Computed values

monoclinic Ba3Au2Sn4 (C2/m)
functional: DFT (r2SCAN)
energy above the hull (EAH): 4 meV atom⁻¹
cohesion energy: 3.66 eV atom⁻¹
electronic density of states at the Fermi level N(EF): 0.51 per eV per atom
band-structure Sommerfeld coefficient γ_band: 10.80 mJ/(mol K²)
ρ_calc: 7.08 g/cm^3
ΔHf (incl. SOC): -0.780 eV atom⁻¹

monoclinic Ba2Zn2Ga (C2/m)
functional: DFT (r2SCAN)
energy above the hull (EAH): 49 meV atom⁻¹
cohesion energy: 2.26 eV atom⁻¹
electronic density of states at the Fermi level N(EF): 0.76 per eV per atom
band-structure Sommerfeld coefficient γ_band: 8.95 mJ/(mol K²)
ρ_calc: 5.36 g/cm^3

hexagonal ZnGa6Al2 (P-6m2)
functional: DFT (r2SCAN)
energy above the hull (EAH): 129 meV atom⁻¹
cohesion energy: 2.73 eV atom⁻¹
electronic density of states at the Fermi level N(EF): 0.39 per eV per atom
band-structure Sommerfeld coefficient γ_band: 8.37 mJ/(mol K²)
ρ_calc: 5.80 g/cm^3

monoclinic Sr2Pt2Zn3 (C2/m)
functional: DFT (r2SCAN)
energy above the hull (EAH): 17 meV atom⁻¹
cohesion energy: 3.44 eV atom⁻¹
electronic density of states at the Fermi level N(EF): 0.40 per eV per atom
band-structure Sommerfeld coefficient γ_band: 6.58 mJ/(mol K²)
ρ_calc: 8.34 g/cm^3
ΔHf (incl. SOC): -0.655 eV atom⁻¹

Fe5Pt3 (C2/m)
functional: DFT (r2SCAN)
energy above the hull (EAH): 41 meV atom⁻¹
cohesion energy: 5.28 eV atom⁻¹
electronic density of states at the Fermi level N(EF): 0.73 per eV per atom
band-structure Sommerfeld coefficient γ_band: 13.76 mJ/(mol K²)
ρ_calc: 13.24 g/cm^3
ΔHf (incl. SOC): -0.226 eV atom⁻¹

Fe3AlSi2 (P4/mmm)
functional: DFT (r2SCAN)
energy above the hull (EAH): 18 meV atom⁻¹
cohesion energy: 4.76 eV atom⁻¹
electronic density of states at the Fermi level N(EF): 0.51 per eV per atom
band-structure Sommerfeld coefficient γ_band: 7.20 mJ/(mol K²)
ρ_calc: 6.58 g/cm^3

orthorhombic Ba3Pd2Sb3 (Cmcm)
functional: r2SCAN+rVV10
energy above the hull (EAH): 69 meV atom⁻¹
cohesion energy: 4.01 eV atom⁻¹
electronic density of states at the Fermi level N(EF): 0.42 per eV per atom
band-structure Sommerfeld coefficient γ_band: 7.92 mJ/(mol K²)
ρ_calc: 6.75 g/cm^3
ΔHf (incl. SOC): -1.013 eV atom⁻¹

tetragonal Ni7PtAs2 (I4/mmm)
functional: DFT (r2SCAN)
energy above the hull (EAH): 66 meV atom⁻¹
cohesion energy: 4.52 eV atom⁻¹
electronic density of states at the Fermi level N(EF): 0.75 per eV per atom
band-structure Sommerfeld coefficient γ_band: 17.6 mJ/(mol K²)
ρ_calc: 9.95 g/cm^3
ΔHf (incl. SOC): -0.124 eV atom⁻¹

tetragonal Co2PtAl3 (P4/mmm)
functional: DFT (r2SCAN)
energy above the hull (EAH): 39 meV atom⁻¹
cohesion energy: 5.01 eV atom⁻¹
electronic density of states at the Fermi level N(EF): 0.26 per eV per atom
band-structure Sommerfeld coefficient γ_band: 3.60 mJ/(mol K²)
ρ_calc: 8.73 g/cm^3
ΔHf (incl. SOC): -0.680 eV atom⁻¹

Mn3Pd5 (Cmmm)
functional: DFT (r2SCAN)
energy above the hull (EAH): 2 meV atom⁻¹
cohesion energy: 4.25 eV atom⁻¹
electronic density of states at the Fermi level N(EF): 0.29 per eV per atom
band-structure Sommerfeld coefficient γ_band: 5.52 mJ/(mol K²)
ρ_calc: 9.75 g/cm^3

ScAsS (P4/nmm)
functional: DFT (r2SCAN)
energy above the hull (EAH): 59 meV atom⁻¹
cohesion energy: 4.80 eV atom⁻¹
electronic density of states at the Fermi level N(EF): 0.08 per eV per atom
band-structure Sommerfeld coefficient γ_band: 0.54 mJ/(mol K²)
ρ_calc: 4.62 g/cm^3

orthorhombic WMo (Cmmm)
functional: DFT (r2SCAN)
energy above the hull (EAH): 7 meV atom⁻¹
cohesion energy: 6.80 eV atom⁻¹
electronic density of states at the Fermi level N(EF): 0.46 per eV per atom
band-structure Sommerfeld coefficient γ_band: 2.16 mJ/(mol K²)
ρ_calc: 14.72 g/cm^3
ΔHf (incl. SOC): 0.006 eV atom⁻¹

monoclinic Rb8O2Cl3 (C2/m)
functional: r2SCAN+rVV10
energy above the hull (EAH): 82 meV atom⁻¹
cohesion energy: 2.75 eV atom⁻¹
electronic density of states at the Fermi level N(EF): 0.12 per eV per atom
band-structure Sommerfeld coefficient γ_band: 3.5 mJ/(mol K²)
ρ_calc: 2.68 g/cm^3

ZrTiSi2 (Pmc21)
functional: DFT (r2SCAN)
energy above the hull (EAH): 43 meV atom⁻¹
cohesion energy: 5.77 eV atom⁻¹
electronic density of states at the Fermi level N(EF): 0.25 per eV per atom
band-structure Sommerfeld coefficient γ_band: 2.32 mJ/(mol K²)
ρ_calc: 4.97 g/cm^3

hexagonal LaCo4Ga6 (P-6m2)
functional: DFT (r2SCAN)
energy above the hull (EAH): 146 meV atom⁻¹
cohesion energy: 3.84 eV atom⁻¹
electronic density of states at the Fermi level N(EF): 0.61 per eV per atom
band-structure Sommerfeld coefficient γ_band: 15.8 mJ/(mol K²)
ρ_calc: 7.84 g/cm^3

La6CBi3 (P21/c)
functional: r2SCAN+rVV10
energy above the hull (EAH): 81 meV atom⁻¹
cohesion energy: 4.87 eV atom⁻¹
electronic density of states at the Fermi level N(EF): 0.58 per eV per atom
band-structure Sommerfeld coefficient γ_band: 13.7 mJ/(mol K²)
ρ_calc: 7.45 g/cm^3
ΔHf (incl. SOC): -0.790 eV atom⁻¹

CaPtGa6 (P4/mmm)
functional: DFT (r2SCAN)
energy above the hull (EAH): 0.0 meV atom⁻¹
cohesion energy: 3.62 eV atom⁻¹
electronic density of states at the Fermi level N(EF): 0.27 per eV per atom
band-structure Sommerfeld coefficient γ_band: 5.04 mJ/(mol K²)
ρ_calc: 7.22 g/cm^3
ΔHf (incl. SOC): -0.512 eV atom⁻¹

orthorhombic NiZn2Al (Pmmn)
functional: DFT (r2SCAN)
energy above the hull (EAH): 100 meV atom⁻¹
cohesion energy: 3.05 eV atom⁻¹
electronic density of states at the Fermi level N(EF): 0.28 per eV per atom
band-structure Sommerfeld coefficient γ_band: 2.68 mJ/(mol K²)
ρ_calc: 7.03 g/cm^3

MgRh4Ga3 (Pmmm)
functional: DFT (r2SCAN)
energy above the hull (EAH): 14 meV atom⁻¹
cohesion energy: 4.76 eV atom⁻¹
electronic density of states at the Fermi level N(EF): 0.18 per eV per atom
band-structure Sommerfeld coefficient γ_band: 3.44 mJ/(mol K²)
ρ_calc: 9.78 g/cm^3

TaCoAl (Cmcm)
functional: DFT (r2SCAN)
energy above the hull (EAH): 125 meV atom⁻¹
cohesion energy: 5.75 eV atom⁻¹
electronic density of states at the Fermi level N(EF): 0.41 per eV per atom
band-structure Sommerfeld coefficient γ_band: 2.88 mJ/(mol K²)
ρ_calc: 10.38 g/cm^3
ΔHf (incl. SOC): -0.330 eV atom⁻¹

monoclinic Ba2GaSbAs (P2_1/m)
functional: r2SCAN+rVV10
energy above the hull (EAH): 87 meV atom⁻¹
cohesion energy: 3.70 eV atom⁻¹
electronic density of states at the Fermi level N(EF): 0.42 per eV per atom
band-structure Sommerfeld coefficient γ_band: 4.90 mJ/(mol K²)
ρ_calc: 5.21 g/cm^3
ΔHf (incl. SOC): -1.030 eV atom⁻¹

Fe4Pd15Te (P4/mmm)
functional: DFT (r2SCAN)
energy above the hull (EAH): 32 meV atom⁻¹
cohesion energy: 4.28 eV atom⁻¹
electronic density of states at the Fermi level N(EF): 0.61 per eV per atom
band-structure Sommerfeld coefficient γ_band: 29.0 mJ/(mol K²)
ρ_calc: 10.87 g/cm^3
ΔHf (incl. SOC): -0.152 eV atom⁻¹

tetragonal Zr12PtIn3 (P4/mmm)
functional: DFT (r2SCAN)
energy above the hull (EAH): 54 meV atom⁻¹
cohesion energy: 5.40 eV atom⁻¹
electronic density of states at the Fermi level N(EF): 1.01 per eV per atom
band-structure Sommerfeld coefficient γ_band: 38.1 mJ/(mol K²)
ρ_calc: 7.80 g/cm^3
ΔHf (incl. SOC): -0.330 eV atom⁻¹

rhombohedral Ag6RuCl12 (R-3)
functional: r2SCAN+rVV10
energy above the hull (EAH): 8 meV atom⁻¹
cohesion energy: 2.87 eV atom⁻¹
electronic density of states at the Fermi level N(EF): 0.33 per eV per atom
band-structure Sommerfeld coefficient γ_band: 14.8 mJ/(mol K²)
ρ_calc: 4.55 g/cm^3